Computed values

Sc3Ir2Ga9 in Immm | r²SCAN | DOS at EF: 0.25 per eV per atom
SrF in Fddd | r²SCAN | DOS at EF: 0.28 per eV per atom
monoclinic Ag8Zn2Sn in C2/m, #12 | r²SCAN | DOS at EF: 0.24 per eV per atom
La5Ru2Sb in I4/mcm | r²SCAN | DOS at EF: 0.89 per eV per atom